We ran PET-MAD-S 1.6 (machine-learned potential) on InAlPSb (P3m1) and found that its volume of the unit cell is 109.9 Å³, its number of formula units Z is 1 and its volume per atom is 27.48 Å³.

When ordered Sc₀.₇₅Ga₀.₂₅N (R3m, no. 160) is calculated with r²SCAN, the unit cell volume (hexagonal axes) is 278.4 Å³ and the number of atoms in the cell is 24.

We ran r2SCAN+rVV10 on Cu2ZnI4 (I-4) and found that its volume of the conventional unit cell is 422.7 Å³ and its number of formula units Z is 2.

We ran GGA-PBEsol on Ti₅Co₁₁ (P4mm, no. 99) and found that its volume of the unit cell (Z = 1) is 184.0 Å³ and its volume per atom is 11.50 Å³.